DFT results

DFT-PBEsol gives orthorhombic TiBaO3 (shear strain of +3% between the [010] and [001] directions) an E(ε) − E(0) of 0.841 meV per atom and a shear component of the stress tensor of 0.732 GPa.
r²SCAN+D4 predicts that Be2CdZn2S5 (R3m) (+3% biaxial strain in the (11-20) plane) has an E(ε) − E(0) of 15.93 meV per atom and an average in-plane stress (tensile positive) of 4.503 GPa.
DFT-PBEsol predicts that MgLa2GeO6 (R-3) (+3% uniaxial strain along [11-20], other dimensions held) has an E(ε) − E(0) of 8.712 meV per atom and a longitudinal stress in uniaxial tension (+) or compression (−) of 7.775 GPa.
DFT-PBEsol gives Al4SiGe3P4 (Cm) (+2% biaxial strain parallel to (001)) an E(ε) − E(0) of 8.811 meV per atom and an average in-plane stress (tensile positive) of 3.265 GPa.
MACE-MPA-0 (machine-learned potential) gives HgMgLi2F6 (R3) (under uniaxial strain of +3% in the [0001] direction, other dimensions fixed) an E(ε) − E(0) of 2.132 meV per atom and a longitudinal stress in uniaxial tension (+) or compression (−) of 1.762 GPa.
GFN1-xTB (tight binding) gives Al2Ga2InP5 (I-4m2) (-3% biaxial strain parallel to (001)) an E(ε) − E(0) of 13.18 meV per atom and an average in-plane stress (tensile positive) of -3.214 GPa.
MACE-MPA-0 (machine-learned potential) gives FeScC2 (Amm2) (+1.6% biaxial strain parallel to (001), zero out-of-plane strain) an E(ε) − E(0) of 6.562 meV per atom and an average in-plane stress (tensile positive) of 5.981 GPa.
DFT-PBEsol gives Zn2MgBeS4 (P-42m) (-0.5% biaxial strain parallel to (100)) an E(ε) − E(0) of 0.277 meV per atom and an average in-plane stress (tensile positive) of -0.479 GPa.
DFT-PBEsol gives Pb3Si3N8 (P-6) (-0.8% biaxial strain parallel to (0001)) an E(ε) − E(0) of 1.455 meV per atom and an average in-plane stress (tensile positive) of -1.942 GPa.
SevenNet-l3i5 (machine-learned potential) gives Sn5STe4 (R3m) (+2% biaxial strain in the (11-20) plane) an E(ε) − E(0) of 5.058 meV per atom and an average in-plane stress (tensile positive) of 1.153 GPa.
PET-OMat-S (machine-learned potential) gives Cu2NiCo2 (C2/m) (-1% axial strain in the [010] direction) an E(ε) − E(0) of 0.715 meV per atom and a longitudinal stress in uniaxial tension (+) or compression (−) of -2.080 GPa.
SevenNet-l3i5 (machine-learned potential) predicts that HfMoGe (Pnma) (+1.5% uniaxial strain along [010]) has an E(ε) − E(0) of 0.748 meV per atom and a longitudinal stress in uniaxial tension (+) or compression (−) of 0.894 GPa.
DFT-PBEsol gives BiSbGeO5 (Cm) (+2.4% uniaxial strain along [001], other dimensions held) an E(ε) − E(0) of 2.813 meV per atom and a longitudinal stress in uniaxial tension (+) or compression (−) of 2.551 GPa.
PET-MAD-S 1.6+D3(BJ) (machine-learned potential) predicts that 36H-SiC (P3m1) (+4.5% shear strain between [0001] and [11-20]) has an E(ε) − E(0) of 9.576 meV per atom and a shear component of the stress tensor of 6.740 GPa.
DFT (LDA) predicts that Pb5Se4Te (C2/m) (-0.75% axial strain in the [001] direction) has an E(ε) − E(0) of 0.259 meV per atom and a longitudinal stress in uniaxial tension (+) or compression (−) of -0.383 GPa.
SevenNet-0 (machine-learned potential) gives β-Li3Sb (+1% biaxial strain parallel to (001)) an E(ε) − E(0) of 0.306 meV per atom and an average in-plane stress (tensile positive) of 0.281 GPa.
DFT (LDA) predicts that HfSiSe (P4/nmm) (+2% biaxial strain parallel to (100)) (remark: doubtful) has an E(ε) − E(0) of 9.335 meV per atom.
N12 predicts that PbGeSeO6 (P312) (under uniaxial strain of +1.5% in the [0001] direction, other dimensions fixed) has an E(ε) − E(0) of 0.936 meV per atom and a longitudinal stress in uniaxial tension (+) or compression (−) of 2.192 GPa.
r²SCAN+rVV10 predicts that HPbSeCl (C2/m) (+1.5% biaxial strain parallel to (001)) has an E(ε) − E(0) of 0.605 meV per atom and an average in-plane stress (tensile positive) of 0.283 GPa.
DFT-r2SCAN predicts that Ag4Au2TaNbS8 (P-4m2) (-3% biaxial strain in the (001) plane, other dimensions held) has an E(ε) − E(0) of 10.76 meV per atom and an average in-plane stress (tensile positive) of -2.280 GPa.
GFN1-xTB (tight binding) gives SnGe3 (R3m) (+0.5% biaxial strain parallel to (0001)) an E(ε) − E(0) of 0.476 meV per atom and an average in-plane stress (tensile positive) of 0.576 GPa.
DFT-PBEsol predicts that ilmenite-type MgGeO3 (R-3) (-1.5% uniaxial strain along [1-100], other dimensions held) has an E(ε) − E(0) of 2.758 meV per atom and a longitudinal stress in uniaxial tension (+) or compression (−) of -5.571 GPa.
GFN1-xTB (tight binding) gives white tin (Sn) (under uniaxial strain of +3% in the [110] direction, other dimensions fixed) an E(ε) − E(0) of 9.856 meV per atom and a longitudinal stress in uniaxial tension (+) or compression (−) of 4.641 GPa.
DFT-PBEsol predicts that RhAlF6 (R-3) (-3% axial strain in the [1-100] direction) has an E(ε) − E(0) of 2.158 meV per atom and a longitudinal stress in uniaxial tension (+) or compression (−) of -2.082 GPa.
MACE-MPA-0 (machine-learned potential) predicts that Pt2Ti2GeSi (R3m) (-3% biaxial strain parallel to (0001), zero out-of-plane strain) has an E(ε) − E(0) of 40.96 meV per atom and an average in-plane stress (tensile positive) of -13.37 GPa.
DFT (LDA) predicts that delafossite InAgO2 (R-3m) (-2.4% axial strain in the [1-100] direction) has an E(ε) − E(0) of 3.303 meV per atom and a longitudinal stress in uniaxial tension (+) or compression (−) of -3.067 GPa.
DFT-r2SCAN gives SnTi2Ca2O8 (C2/m) (-3% axial strain in the [001] direction) an E(ε) − E(0) of 7.110 meV per atom and a longitudinal stress in uniaxial tension (+) or compression (−) of -5.756 GPa.
PET-OMAD-S (machine-learned potential) gives Ag9Cu (P4/m) (+3% biaxial strain in the (100) plane, other dimensions held) an E(ε) − E(0) of 20.77 meV per atom and an average in-plane stress (tensile positive) of 6.304 GPa.
DFT-HSE06 predicts that SC16 GaAs (Pa-3) (+3% axial strain in the [001] direction) has an E(ε) − E(0) of 6.814 meV per atom and a longitudinal stress in uniaxial tension (+) or compression (−) of 3.465 GPa.
PET-MAD-S 1.6 (machine-learned potential) predicts that ZrGeO4 (I4_1/amd) (+0.5% biaxial strain parallel to (001)) has an E(ε) − E(0) of 0.636 meV per atom and an average in-plane stress (tensile positive) of 1.711 GPa.
GFN1-xTB (tight binding) predicts that B4PAs2Sb (Pmm2) (-0.5% biaxial strain parallel to (100)) has an E(ε) − E(0) of 0.763 meV per atom and an average in-plane stress (tensile positive) of -1.821 GPa.
DFT-PBEsol gives Al3YO6 (R3) (+0.75% axial strain in the [0001] direction) an E(ε) − E(0) of 0.460 meV per atom and a longitudinal stress in uniaxial tension (+) or compression (−) of 2.049 GPa.